(110)-oriented Ge3Si surface (space group C2/m, no. 12), 7.6-Å-thick slab passivated with hydrogen by PBEsol -> excess energy per unit surface area vs. the bulk and free H2 molecules 0.360 J/m2